Computed values

r2SCAN+rVV10 run on PaPdSe3Tl in Cmcm, no. 63 finished: minimum palladium–selenium bond distance d_min = 2.54 Å, minimum protactinium–selenium bond distance d_min = 2.79 Å, minimum thallium–selenium bond distance d_min = 3.37 Å